Computed values

DFT-r2SCAN gives La2CoSi2 [C2/m] a nearest-neighbour Co–Si distance of 2.30 angstrom and a nearest-neighbour La–Si distance of 2.95 angstrom. DFT-PBEsol gives La2Si2N4S [P21] a cell volume per atom of 15.1 Å³/atom. DFT-r2SCAN gives Nd3Sb5O12 [I-43m] a root-mean-square displacement of Nd along one axis at 298 K of 0.080 angstrom, a root-mean-square displacement of Sb along one axis at 298 K of 0.081 angstrom and a root-mean-square displacement of O along one axis at 298 K of 0.096 angstrom. DFT-PBEsol predicts that HfZrIr2Co2Tl2 [P-4m2, tetragonal] has a cell volume per atom of 16.4 Å³/atom. r²SCAN+rVV10 shifted to the HSE06 gap predicts that C6H18Cl4MnN2 [P2_1/c, monoclinic] has a direct absorption onset at α = 1 μm⁻¹ of 5.56 eV, a calculated excess of the optical onset over the energy gap of 0.13 eV, a direct absorption onset at α = 10 μm⁻¹ of 6.33 eV, a direct-transition absorption coefficient α(589 nm) of 0.00 per μm and an ideal PCE at 0.5 μm absorber thickness (direct transitions only) of 0.0 %. DFT-r2SCAN gives SrRuO4 [I4_1/a, tetragonal] a magnitude of the Ru quadrupole coupling constant of 55.1 MHz, a highest nuclear quadrupole resonance frequency of ruthenium of 16.5 MHz, an oxygen electric field gradient (Vzz) of 10.0 ×10²¹ V/m², an O quadrupolar asymmetry parameter ηQ of 0.11, a magnitude of the O quadrupole coupling constant of 6.21 MHz and a highest nuclear quadrupole resonance frequency of oxygen of 1.86 MHz. vdW-DF3-opt2 gives a (100) slab of SrAuCuSi2 [I-4m2, tetragonal] (4.2 Å film) a calculated VBM–CBM gap of 0.00 eV. r²SCAN+rVV10 gives C24H16Cl4Cu2FeN8 [P-1, triclinic] a bulk modulus of 19 GPa. DFT-r2SCAN gives CrRhZnGa [F-43m, cubic] a μ0M of 0.70 T and a spin polarization ratio at the Fermi level of -15 %. DFT-r2SCAN gives a (210) slab of ReFeP [Pnma, orthorhombic] (outermost layer P, subsurface Re) a directionally averaged tensile surface stress of 2.9 N/m. DFT-r2SCAN predicts that a N interstitial next to S on the N site in AlN has a binding energy for S_N• + N_i× ⇌ (S_N–N_i)• (energy released on pairing) of -0.30 eV and a binding energy for S_N• + N_i′ ⇌ (S_N–N_i)× (energy released on pairing) of 0.85 eV. DFT-PBEsol gives RbKAuAs [P2_1/m, monoclinic] a cell volume per atom of 30.3 Å³/atom. DFT-PBEsol gives ordered Ba0.5Sr0.5 [P-6m2, hexagonal] a length of lattice vector a of 4.244 angstrom, a c-axis length of 7.032 angstrom, a ρ of 3.405 g/cm³ and an average nearest-neighbor distance of 4.244 angstrom. DFT-r2SCAN predicts that a (010) slab of Bi6Cr2O15 [Ccc2, orthorhombic] (outermost layer O, subsurface Bi) has a surface relaxation Δz of the outer O atoms (relative to the slab center, outward positive) of 0.06 angstrom. r²SCAN+U gives CsCeSn2Cl8 [P-1] an energy above hull (E_hull) of 64 meV per atom and a ρ of 3.19 g/cm³. r²SCAN+rVV10 gives ordered Mg0.2Cd0.8S [R3m, rhombohedral] a mean Mg on-site force constant of 105 N/m, a mean Cd on-site force constant of 101 N/m and a mean S on-site force constant of 129 N/m.